Simulation summary

Ag6NbF12 (R-3) by r2SCAN meta-GGA -> volume of the conventional unit cell (hexagonal axes) 903.4 Å³, number of atoms in the cell 57, volume per atom 15.85 Å³
Ge5As (C2/m, no. 12) by DFT (PBEsol) -> conventional cell volume (12 atoms) 229.6 Å³
hexagonal CdS by mBEEF -> volume of the conventional unit cell 103.3 Å³, number of formula units Z 2, volume per atom 25.83 Å³
RbAlF4 (P4/mmm, no. 123) by PET-MAD-S 1.6 (machine-learned potential) -> unit cell volume (Z = 1) 83.95 Å³